Computed values

When a neutral vanadium vacancy defect in V-Ir-Zn compound V2Ir3Zn [P4/mmm] (24-atom simulation cell) is calculated with DFT-PBEsol, the density of states within about 0.4 eV of the Fermi level is 0.769 states/eV per atom. We ran r2SCAN+rVV10 on C6H3Ag2ClO4S [P2_1/c] and found that its hole density of states mass is 7.7 m_e, its effective density of valence states at 300 K is 5.3e+20 per cm³ and its distance to the next valence band is 0.00 eV. We ran r2SCAN+rVV10 with HSE06 band edges on a Mg-for-Ga substitution in ordered Ga0.2Al0.8Sb [Imm2] and found that its transition level above valence band (0/-1) is 0.03 eV and its transition level below conduction band (0/-1) is 1.57 eV. We ran hybrid DFT (HSE06) on Ba2SrPbS4 (barium strontium lead sulfide) [Imma] and found that its calculated band gap is 2.90 eV. We ran DFT-PBEsol on TaC [Cmcm] and found that its lowest optical phonon at the zone centre (negative if imaginary) is 143.5 cm⁻¹. We ran AM05 on ordered Ba0.5Ca0.5Ag2S2 [C2/m] and found that its formation energy is -0.82 eV/atom. We ran r2SCAN+rVV10 on Na2AgSb [Cmcm] and found that its nearest neighbours (Ag–Sb) is 2.70 Å and its nearest neighbours (Na–Sb) is 3.16 Å. When ordered In0.2Ga0.8Sb [Imm2] is calculated with DFT (LDA) (remark: doubtful: it includes the strain energy of another functional's geometry), the formation energy is -0.10 eV/atom.